## 1T-tin(IV) sulfide
r2SCAN meta-GGA results
remark: of the electrons alone, at long wavelengths
optical refractive index: 2.48
refractive index anisotropy (Δn): 0.602
experimental value: refractive index = 2.85 (in the basal plane), size of the birefringence = 0.69 (CdI2 type, single crystal, at 690 nm)

## monoclinic Cu₂La₂O₅ in C2/m
r2SCAN meta-GGA results
one-dimensional rms displacement of La atoms at 0 K: 0.033 Å
one-dimensional rms displacement of Cu atoms at 0 K: 0.040 Å
one-dimensional rms displacement of O atoms at 0 K: 0.059 Å

## NbOF3 in Cmcm, S on F's site, site 8g at 0.22 0.29 0.25
r²SCAN+rVV10 with HSE06 band edges results
remark: further charges may be stable
emission bandwidth at 300 K for hole capture by a center of charge -1: 0.75 eV

## hexagonal ULa₃O₆Cl₃ in P6₃/m, T/K = 300
r2SCAN meta-GGA results
a-axis lattice thermal conductivity: 1.1 W/(m·K)
lattice thermal conductivity along the b axis: 1.1 W/(m·K)
κ_lat (c axis): 2.8 W/(m·K)